First-principles data

We ran r2SCAN with spin–orbit coupling on tetragonal Ba3Sc2S6 [I4/mmm, #139] and found that its 900 K conductivity-to-relaxation-time ratio (undoped) is 0.0014 ×10¹⁸ per Ω m s.
We ran r2SCAN+U+rVV10 on tetragonal HgCoCl4 [P-42c, #112] and found that its net magnetization is 0.22 T.